DFT results

At the r²SCAN level, NaAuO2 [Cmcm] (+3% uniaxial strain along [010], other dimensions held) (remark: doubtful) shows a harmonic average of the effective mass of holes over crystal directions of 2.110 m₀. At the TASK level, Mg3Mn3Se2Te4 [P3m1] shows a harmonic average of the effective mass of holes over crystal directions of 0.409 m₀ and a largest on-site spin moment of 4.495 Bohr magnetons. According to GGA-PBEsol, Mg4SSe2Te [I-42m] has a harmonic average of the effective mass of holes over crystal directions of 0.642 m₀. At the DFT-LDA level, In2AlPSb2 [I-4m2] (remark: doubtful: the gap is so narrow that the bands may be inverted) shows a harmonic average of the effective mass of holes over crystal directions of 0.068 m₀. At the MS0 level, Na2ScSbSe4 [P2/m] (remark: doubtful) shows a harmonic average of the effective mass of holes over crystal directions of 0.376 m₀. At the GGA-PBEsol level, KYF4 [P4/mmm] (remark: doubtful) shows a harmonic average of the effective mass of holes over crystal directions of 2.392 m₀. According to GGA-PBEsol, Sc2InAlGaN5 [Cm] has a harmonic average of the effective mass of holes over crystal directions of 0.639 m₀, a modulus of rigidity (Hill average) of 121.3 GPa, a Young's modulus E in the Hill approximation of 303.3 GPa, a maximum phonon frequency at Γ (simulation cell) of 673.9 cm⁻¹, an alloy formation enthalpy from the C2/m parent compounds Sc2InAl2N5 and Sc2InGa2N5 of 2.026 meV atom⁻¹ and an isotropic Poisson ratio (VRH) of 0.251. At the GFN1-xTB (tight binding) level, SiN2 [Pa-3] (-2.4% biaxial strain in the (001) plane) (remark: doubtful) shows a harmonic average of the effective mass of holes over crystal directions of 1.187 m₀.